Calculated properties

| crystal | symmetry | method | computed direct band gap with SOC [eV] |
|---|---|---|---|
| trigonal CsPaAs2O8 | P-3m1 | DFT-r2SCAN | 2.97 |
| rhombohedral PaLaSr2S6 | R3 | r²SCAN+rVV10 | 2.19 |